crystal; space group; system; theory; remark; result
ZnCdMgS3; Cm, monoclinic; -; HSE06; -; mean electron effective mass 0.22 electron masses
Sn4S2SeTe; Cm, monoclinic; -; r²SCAN; -; "transverse speed of sound in a polycrystal 1.664 km/s; elastic Debye temperature 180.9 K"
orthorhombic Bi2SiO5; Cmc2_1, orthorhombic; (3 1 0) slab; r2SCAN+rVV10; -; "surface semilocal electron affinity 3.54 eV; surface semilocal ionisation energy 6.82 eV"
PbAg2GeS4; Ama2, orthorhombic; -; r2SCAN+SOC; The undoped crystal's own electrons and holes change the coefficient by 10 μV/K or more up to 10¹⁸ per cm³ at 900 K, and the second set's often at heavier doping and lower temperature too. Those values hang on the gap, and on giving electrons and holes the same relaxation time. r2SCAN usually makes a gap too narrow; "undoped Seebeck coefficient (a, 600 K) -800 μV/K; undoped Seebeck coefficient (a, 900 K) -689 μV/K; undoped Seebeck coefficient (b, 900 K) 24 μV/K; undoped Seebeck coefficient (c, 600 K) 557 μV/K; undoped Seebeck coefficient (c, 900 K) 352 μV/K"